DFT results

* rock-salt YS (space group Fm-3m): DFT-r2SCAN unit cell volume 168.7 Å³, number of formula units Z 4
* Rh4NiSi2 (rhodium nickel silicide) (space group R-3m): DFT-r2SCAN unit cell volume (hexagonal axes) 278.2 Å³, number of formula units Z 3
* Ba4Bi4Se11 (barium bismuth selenide) (space group Pnnm): r2SCAN+rVV10 unit cell volume (Z = 4) 2360 Å³
* lead difluoride (space group Fm-3m): vdW-DF-C09 unit cell volume 202.9 Å³, number of atoms in the cell 12
* Ru4Pd4SbAs3 (space group P-43m): r2SCAN+SOC unit cell volume 198.0 Å³, number of atoms in the cell 12
* Ba2HfSTe2Se (space group Immm): DFT-r2SCAN (remark: doubtful) unit cell volume (Z = 2) 456.2 Å³, volume per atom 32.59 Å³
* WCrP2 (tungsten chromium phosphide) (space group P3m1): PET-OMat-S (machine-learned potential) unit cell volume (Z = 2) 108.4 Å³
* lanthanum digermanide (space group P6/mmm): DFT-PBE unit cell volume 73.35 Å³, number of formula units Z 1, volume per atom 24.45 Å³